First-principles data

- Sc2MgRh5Si2 in P4/mbm: r²SCAN 3d orbital population per Sc atom (occupied states) 1.7, scandium 3d band centre (filled states only, Fermi level at zero) -2.62 eV, 4d orbital population per Rh atom (occupied states) 8.5, rhodium 4d band centre (filled states only, Fermi level at zero) -3.00 eV, 3p orbital population per Si atom (occupied states) 2.8, silicon 3p band centre (filled states only, Fermi level at zero) -4.67 eV
- Os4TaTi5 in P4/mmm, no. 123: r²SCAN 3d orbital population per Ti atom (occupied states) 2.8, titanium 3d band centre (filled states only, Fermi level at zero) -2.49 eV, 5d orbital population per Ta atom (occupied states) 4.2, tantalum 5d band centre (filled states only, Fermi level at zero) -1.73 eV, 5d orbital population per Os atom (occupied states) 7.0, osmium 5d band centre (filled states only, Fermi level at zero) -3.03 eV
- BiFr2I6Na in Fm-3m, no. 225: r2SCAN+rVV10 6s orbital population per Bi atom (occupied states) 2.0, occupied Bi 6s band centre relative to the VBM -9.98 eV, 6p orbital population per Bi atom (occupied states) 2.3, 5p orbital population per I atom (occupied states) 5.5, occupied I 5p band centre relative to the VBM -1.05 eV
- Ba4HPS2 in Imma, no. 74: r2SCAN+rVV10 5p orbital population per Ba atom (occupied states) 6.0, occupied Ba 5p band centre relative to the VBM -13.19 eV, 3p orbital population per P atom (occupied states) 5.0, occupied P 3p band centre relative to the VBM -0.59 eV, 1s orbital population per H atom (occupied states) 1.6, occupied H 1s band centre relative to the VBM -2.90 eV